DFT results

* TiHfMg2N4 [P2/m]: r2SCAN shifted to the HSE06 gap index of refraction at 589 nm for light polarized perpendicular to the ab-plane 2.84, refractive index n along [100] at λ = 589 nm 3.29, refractive index for 589 nm light polarised parallel to the b-axis 3.29
* ScHfTi2O4 [P2/m]: SevenNet-l3i5 (machine-learned potential) E_f -2.45 eV atom⁻¹
* Cs2AgInCl6 double perovskite [Fm-3m]: HLE16 mean high-frequency relative permittivity 2.709, long-wavelength refractive index n_∞ averaged over polarisation directions 1.646, optical birefringence (extraordinary minus ordinary) 0.000
* IrSc2O6 [P42/mnm], (100) slab, top layer O, then 2 O, from the bulk band edges: HSE06 surface electron affinity 6.67 eV
* GaLiGeO4 [I-4]: HSE06+BSE RI at 589 nm (incl. excitons) 1.862
* BaTm2O4 [Pnma], at 600 K: r²SCAN median mean free path of heat-carrying phonons 19 nm, median group velocity v_g of the heat carriers 2.5 km s⁻¹, τ_median of heat-conducting phonons 6.8 ps
* TaRuSr2O6 [C2/m]: r²SCAN volume 12.6 Å3/atom
* LaPdBi [F-43m], Sn on Bi's site: HSE06 transition level ε(0/-) measured from the VBM 0.00 eV, transition level ε(0/-) measured down from the CBM 0.48 eV
* PaCd2AgO6 [C2/m]: r²SCAN volume 14.7 Å3/atom
* AlZnRbAs2 [Cmme]: r²SCAN band gap E_g neglecting spin-orbit coupling (r2SCAN) 1.33 eV
* Ni7Mn2Y3 [R-3m]: r2SCAN with spin–orbit coupling MCA constant -1.05 MJ/m³, E_MAE -0.58 meV per magnetic atom
* Ga5In3Ba2 [P-4m2]: r²SCAN absorptive part of the interband relative permittivity at 3 eV 17, absorptive part of the interband relative permittivity at 5 eV 4.6